DFT results

We ran r2SCAN on FrSmO2 in R-3m and found that its formation energy from the elements is -2.7 eV per atom.
We ran r2SCAN on La2Mg3Ni2In in Cm and found that its formation energy from the elements is -0.3 eV per atom.